First-principles data

Q: What does DFT (LDA) give for Na2ThBr3Cl3 (space group P31m)?
A: The unit cell volume (Z = 1) is 255.2 Å³ and the volume per atom is 28.35 Å³.

Task: estimate the DFT-PBEsol result for Al4Co5 (space group #139).
Answer: cell volume (18 atoms) 208.5 Å³

Task: estimate the MACE-MPA-0 (machine-learned potential) result for Co2NiAl (space group P-6m2).
Answer: cell volume V (Z = 1) 46.43 Å³

Q: What does DFT-r2SCAN give for W3Ge (space group P4/mmm)?
A: The unit cell volume is 248.5 Å³ and the number of formula units Z is 4.

Q: What does Stillinger-Weber (force field) give for Cd3Hg3SeS2Te3 (space group #8)?
A: The unit cell volume (Z = 2) is 713.0 Å³.

Task: estimate the DFT-r2SCAN result for YFe2Co2Cu (space group #38).
Answer: unit cell volume (Z = 2) 173.4 Å³ and volume per atom 14.45 Å³

Task: estimate the rMS-RPBEl result for YNbP2 (space group #166).
Answer: unit-cell volume (hexagonal axes, Z = 3) 227.5 Å³

Task: estimate the MACE-MPA-0 (machine-learned potential) result for BaSrZrTiO6 (space group #25).
Answer: volume of the unit cell 282.9 Å³ and number of formula units Z 2

Q: What does DFT-PBEsol give for V2W2B3C (space group #8)?
A: The cell volume is 150.2 Å³, the number of atoms in the cell is 16 and the volume per atom is 9.389 Å³.

Task: estimate the r2SCAN+rVV10 result for SnIr2O7 (space group P21/c).
Answer: conventional cell volume (40 atoms) 455.6 Å³ and volume per atom 11.39 Å³

Q: What does DFT-PBEsol give for Sc3Pd2Al4 (space group #174)?
A: The unit cell volume (9 atoms) is 157.7 Å³ and the volume per atom is 17.52 Å³.

Task: estimate the DFT-r2SCAN result for BaGaF5 (space group #19).
Answer: cell volume 389.8 Å³ and number of atoms in the cell 28